Computed values

| Formula | Space group | Theory | Result |
|---|---|---|---|
| wurtzite InAs | - | r2SCAN+rVV10 | unit-cell volume 112.5 Å³; number of formula units Z 2 |
| beta-Sn3N4 | P63/m | DFT-PBEsol | unit-cell volume 232.1 Å³; number of atoms in the cell 14; volume per atom 16.58 Å³ |